SnIrMg [P4/nmm, tetragonal] by r2SCAN → magnetization M 0.0 μB/atom
AcOBr [P4/nmm, tetragonal] by r2SCAN+rVV10 → magnetization M 0.0 μB/atom
SnCs$_2$F$_4$ [Fmm2, orthorhombic] by r2SCAN → magnetization M 0.0 μB/atom
Tl2Ba2CuO6 [I4/mmm] by r2SCAN → magnetization M 0.0 μB/atom
Mo$_2$CrTlO$_8$ [Pnma, orthorhombic] by r2SCAN+U (remark: the magnetic order is undecided) → magnetization M 0.0 μB/atom
BeMgI$_4$ [P$\bar{4}$2c, tetragonal] by r2SCAN+rVV10 → magnetization M 0.0 μB/atom
K$_3$Na$_3$NO$_2$Br$_5$ [P1, triclinic] by r2SCAN → magnetization M 0.0 μB/atom
LiSnCN$_3$ [R3m, rhombohedral] by r2SCAN → magnetization M 0.0 μB/atom
TiKF$_5$ [C2/c, monoclinic] by r2SCAN → magnetization M 0.0 μB/atom
Pb$_3$O$_4$BF [Pbcm, orthorhombic] by r2SCAN+rVV10 → magnetization M 0.0 μB/atom
Mo$_3$TlS$_3$ [P6$_3$/m, hexagonal] by r2SCAN+rVV10 → magnetization M 0.0 μB/atom
Ir$_4$BaNaAs$_4$ [Cmmm, orthorhombic] by r2SCAN+rVV10 → magnetization M 0.0 μB/atom